{"compound": "SrCaNF", "space_group": "R3m", "system": "Co on Ca's site", "method": "r²SCAN with HSE06 band edges", "transition level below conduction band (+3/+2) [eV]": 2.44, "transition level above valence band (+2/+1) [eV]": 0.71, "transition level below conduction band (+2/+1) [eV]": 2.14, "transition level above valence band (+1/0) [eV]": 1.68, "transition level below conduction band (+1/0) [eV]": 1.17}
{"compound": "barium zinc niobium oxide (Ba3ZnNb2O9)", "space_group": "#164", "system": "point defect Va_Zn", "method": "HSE06", "transition level below conduction band (+4/+3) [eV]": 3.55}
{"compound": "ferroelectric orthorhombic HfO2", "system": "point defect Fe_i", "method": "r²SCAN with HSE06 band edges", "remark": "further charges may be stable", "transition level below conduction band (+4/+3) [eV]": 5.14, "transition level above valence band (+3/+2) [eV]": 2.04, "transition level below conduction band (+3/+2) [eV]": 4.04, "transition level above valence band (+2/+1) [eV]": 3.01, "transition level below conduction band (+2/+1) [eV]": 3.08}
{"compound": "2H-SiC", "space_group": "#186", "system": "point defect Va_C", "method": "DD-RSH-CAM", "remark": "further charges may be stable", "transition level below conduction band (+2/+1) [eV]": 1.67, "transition level above valence band (+1/0) [eV]": 1.92, "transition level below conduction band (+1/0) [eV]": 1.52, "transition level above valence band (0/-2) [eV]": 2.79, "transition level below conduction band (0/-2) [eV]": 0.65}